[r2SCAN] Co5Os11 (No. 123): unit cell volume (Z = 1) = 207.2 Å³, volume per atom = 12.95 Å³
[r2SCAN+rVV10] Sr5Pt2CuAgSb4Cl2 (R3m): unit cell volume (hexagonal axes, Z = 3) = 1218 Å³, volume per atom = 27.06 Å³
[r2SCAN+D4] Li4AlH3O2 (No. 166): unit cell volume (hexagonal axes) = 240.9 Å³, number of formula units Z = 3
[r2SCAN] Hf4ScGaN2 (No. 187): unit cell volume (8 atoms) = 131.5 Å³
[r2SCAN] Cs4HgGa12Sb6P4 (No. 148): unit cell volume (hexagonal axes) = 4283 Å³, number of formula units Z = 6
[PBE] CaZrNP (No. 160): unit cell volume (hexagonal axes) = 203.6 Å³, number of formula units Z = 3, volume per atom = 16.97 Å³
[r2SCAN] HfPt2Ni (I4/mmm): unit cell volume (8 atoms) = 121.1 Å³
[r2SCAN] NiCu2 (No. 63): unit cell volume = 132.7 Å³, number of formula units Z = 4, volume per atom = 11.06 Å³
[Stillinger-Weber (force field)] Hg2SSe (No. 156): unit cell volume = 106.3 Å³, number of atoms in the cell = 4
[r2SCAN+rVV10] Zr2PdGe (P21/m): unit cell volume (8 atoms) = 152.5 Å³
[r2SCAN+rVV10] Tl4TiO4 (I41/a): unit cell volume = 819.7 Å³, number of atoms in the cell = 36
[PET-OMAD-S (machine-learned potential)] chalcopyrite cadmium silicon arsenide (No. 122): unit cell volume (Z = 4) = 379.8 Å³